Within r²SCAN, monoclinic Rb₂ReO₂F₄ in C2/m, #12 is found to have a density-of-states mass of conduction electrons of 36 m_0, a CB effective density of states at room temperature of 5.4e+21 per cm³, a splitting between the lowest CB and the next like-spin CB of 0.54 eV, a valence band DOS mass of 32 m_0, a 300 K effective density of valence-band states NV of 4.6e+21 per cm³ and a separation of the two highest valence bands in the VBM spin channel of 1.59 eV.
orthorhombic Cs₃WH₇ in Fmm2, #42 was studied in r²SCAN, where its density-of-states mass of conduction electrons equals 1.1 m_0, its CB effective density of states at room temperature equals 2.9e+19 per cm³, its splitting between the lowest CB and the next like-spin CB equals 0.32 eV, its mh* equals 18 m_0, its valence band DOS mass equals 12 m_0 and its 300 K effective density of valence-band states NV equals 1.1e+21 per cm³.
Within r²SCAN, spinel ZnCo₂S₄ is found to have a density-of-states mass of conduction electrons of 3.5 m_0, a CB effective density of states at room temperature of 1.7e+20 per cm³, an E_CB2 − E_CB1 of 0.00 eV, a mh* of 3.3 m_0, a valence band DOS mass of 15 m_0 and a 300 K effective density of valence-band states NV of 1.5e+21 per cm³.
triclinic Li₃Ag₃P₂S₈ in P1, #1 was studied in r²SCAN, where its density-of-states mass of conduction electrons equals 0.92 m_0, its CB effective density of states at room temperature equals 2.2e+19 per cm³, its E_CB2 − E_CB1 equals 0.01 eV, its mh* equals 1.6 m_0, its valence band DOS mass equals 2.0 m_0 and its 300 K effective density of valence-band states NV equals 7.1e+19 per cm³.
Within r²SCAN, monoclinic K₂CdZrO₄ in P2/m, #10 is found to have a density-of-states mass of conduction electrons of 0.43 m_0, a CB effective density of states at room temperature of 7e+18 per cm³, an E_CB2 − E_CB1 of 0.29 eV, a mh* of 1.3 m_0, a valence band DOS mass of 1.6 m_0 and a 300 K effective density of valence-band states NV of 5.3e+19 per cm³.
monoclinic Ga(NO₂)(NO₃)₄ in C2, #5 was studied in r²SCAN+rVV10, where its density-of-states mass of conduction electrons equals 23 m_0, its CB effective density of states at room temperature equals 2.7e+21 per cm³, its E_CB2 − E_CB1 equals 0.05 eV, its valence band DOS mass equals 27 m_0, its 300 K effective density of valence-band states NV equals 3.5e+21 per cm³ and its E(VB) − E(VB−1) equals 0.01 eV.
monoclinic K₃La₂ErSe₆ in C2/m, #12 was studied in r²SCAN+rVV10, where its density-of-states mass of conduction electrons equals 1.5 m_0, its CB effective density of states at room temperature equals 4.5e+19 per cm³, its E_CB2 − E_CB1 equals 0.23 eV, its mh* equals 0.98 m_0, its valence band DOS mass equals 1.7 m_0 and its 300 K effective density of valence-band states NV equals 5.7e+19 per cm³.
Within r²SCAN, Na3SnSiO4(BO3) in P21/m is found to have a density-of-states mass of conduction electrons of 0.50 m_0, a CB effective density of states at room temperature of 8.9e+18 per cm³, an E_CB2 − E_CB1 of 1.32 eV, a mh* of 23 m_0, a valence band DOS mass of 13 m_0 and a 300 K effective density of valence-band states NV of 1.2e+21 per cm³.
Within r²SCAN+rVV10, orthorhombic La₂OTe₂ in Ibam, #72 is found to have a density-of-states mass of conduction electrons of 0.41 m_0, a CB effective density of states at room temperature of 6.6e+18 per cm³, an E_CB2 − E_CB1 of 1.37 eV, a mh* of 0.49 m_0, a valence band DOS mass of 0.65 m_0 and a 300 K effective density of valence-band states NV of 1.3e+19 per cm³.
trigonal ZrSnCl₆ in P-31c, #163 was studied in r²SCAN+rVV10, where its density-of-states mass of conduction electrons equals 25 m_0, its CB effective density of states at room temperature equals 3.2e+21 per cm³, its E_CB2 − E_CB1 equals 0.00 eV, its mh* equals 3.6 m_0, its valence band DOS mass equals 7.2 m_0 and its 300 K effective density of valence-band states NV equals 4.9e+20 per cm³.
Within r²SCAN+rVV10, C3H5ClN2O in P21/c is found to have a density-of-states mass of conduction electrons of 2.3 m_0, a CB effective density of states at room temperature of 8.8e+19 per cm³, an E_CB2 − E_CB1 of 0.07 eV, a mh* of 4.7 m_0, a valence band DOS mass of 7.0 m_0 and a 300 K effective density of valence-band states NV of 4.7e+20 per cm³.
monoclinic La₃Co₂O₉ in Cc, #9 was studied in r²SCAN+U, where its density-of-states mass of conduction electrons equals 22 m_0, its CB effective density of states at room temperature equals 2.6e+21 per cm³, its splitting between the lowest CB and the next like-spin CB equals 0.00 eV, its mh* equals 23 m_0, its valence band DOS mass equals 11 m_0 and its 300 K effective density of valence-band states NV equals 9.1e+20 per cm³.
Within r²SCAN+U, monoclinic Mn₂AsPO₇ in Cm, #8 is found to have a density-of-states mass of conduction electrons of 0.48 m_0, a CB effective density of states at room temperature of 8.3e+18 per cm³, a splitting between the lowest CB and the next like-spin CB of 1.18 eV, a mh* of 13 m_0, a valence band DOS mass of 15 m_0 and a 300 K effective density of valence-band states NV of 1.5e+21 per cm³.
Within r²SCAN, cubic SrCaSi in F-43m, #216 is found to have a density-of-states mass of conduction electrons of 1.2 m_0, a CB effective density of states at room temperature of 3.2e+19 per cm³, an E_CB2 − E_CB1 of 1.31 eV, a mh* of 1.6 m_0, a valence band DOS mass of 7.0 m_0 and a 300 K effective density of valence-band states NV of 4.7e+20 per cm³.
Within r²SCAN+rVV10, trigonal Cs₂Ga₆Ge₃Te₁₄ in P-3m1, #164 is found to have a density-of-states mass of conduction electrons of 0.34 m_0, a CB effective density of states at room temperature of 5.1e+18 per cm³, an E_CB2 − E_CB1 of 0.03 eV, a mh* of 0.99 m_0, a valence band DOS mass of 1.5 m_0 and a 300 K effective density of valence-band states NV of 4.4e+19 per cm³.
α-MnSO₄ was studied in r²SCAN+U, where its density-of-states mass of conduction electrons equals 0.54 m_0, its CB effective density of states at room temperature equals 1e+19 per cm³, its splitting between the lowest CB and the next like-spin CB equals 0.24 eV, its mh* equals 5.3 m_0, its valence band DOS mass equals 14 m_0 and its 300 K effective density of valence-band states NV equals 1.4e+21 per cm³.
Li2USnSe4 in P2/m was studied in r²SCAN, where its density-of-states mass of conduction electrons equals 3.5 m_0, its CB effective density of states at room temperature equals 1.6e+20 per cm³, its splitting between the lowest CB and the next like-spin CB equals 0.17 eV, its ΔE from CBM to opposite-spin CBM equals 0.89 eV, its mh* equals 0.77 m_0 and its valence band DOS mass equals 1.7 m_0.
Within r²SCAN+U, post-perovskite NaNiF₃ is found to have a density-of-states mass of conduction electrons of 16 m_0, a CB effective density of states at room temperature of 1.7e+21 per cm³, a splitting between the lowest CB and the next like-spin CB of 0.07 eV, a mh* of 7.6 m_0, a valence band DOS mass of 14 m_0 and a 300 K effective density of valence-band states NV of 1.3e+21 per cm³.
Within r²SCAN, monoclinic Gd(IO₃)₃ in P2₁/c, #14 is found to have a density-of-states mass of conduction electrons of 2.9 m_0, a CB effective density of states at room temperature of 1.2e+20 per cm³, a splitting between the lowest CB and the next like-spin CB of 0.00 eV, a ΔE from CBM to opposite-spin CBM of 0.02 eV, a mh* of 5.1 m_0 and a valence band DOS mass of 3.2 m_0.
rhombohedral RbTl(BH₄)₂ in R-3m, #166 was studied in r²SCAN, where its density-of-states mass of conduction electrons equals 3.3 m_0, its CB effective density of states at room temperature equals 1.5e+20 per cm³, its E_CB2 − E_CB1 equals 0.69 eV, its mh* equals 1.3 m_0, its valence band DOS mass equals 1.2 m_0 and its 300 K effective density of valence-band states NV equals 3.4e+19 per cm³.
orthorhombic C₆H₇ClO₄S in P2₁2₁2₁, #19 was studied in r²SCAN+rVV10, where its density-of-states mass of conduction electrons equals 8.3 m_0, its CB effective density of states at room temperature equals 6e+20 per cm³, its E_CB2 − E_CB1 equals 0.00 eV, its mh* equals 7.0 m_0, its valence band DOS mass equals 7.0 m_0 and its 300 K effective density of valence-band states NV equals 4.7e+20 per cm³.
Within r²SCAN+U, trigonal AgMnScCl₆ in P-31c, #163 is found to have a density-of-states mass of conduction electrons of 4.0 m_0, a CB effective density of states at room temperature of 2e+20 per cm³, a splitting between the lowest CB and the next like-spin CB of 0.06 eV, a mh* of 2.7 m_0, a valence band DOS mass of 3.2 m_0 and a 300 K effective density of valence-band states NV of 1.4e+20 per cm³.
Na2PSe2S in C2/m was studied in r²SCAN+rVV10, where its density-of-states mass of conduction electrons equals 0.70 m_0, its CB effective density of states at room temperature equals 1.5e+19 per cm³, its E_CB2 − E_CB1 equals 0.73 eV, its mh* equals 1.4 m_0, its valence band DOS mass equals 2.0 m_0 and its 300 K effective density of valence-band states NV equals 6.9e+19 per cm³.
Within r²SCAN+U, cubic Y₃Al₃Cr₂O₁₂ in Ia-3d, #230 is found to have a density-of-states mass of conduction electrons of 7.3 m_0, a CB effective density of states at room temperature of 5e+20 per cm³, a splitting between the lowest CB and the next like-spin CB of 0.00 eV, a ΔE from CBM to opposite-spin CBM of 0.40 eV, a mh* of 3.7 m_0 and a valence band DOS mass of 4.0 m_0.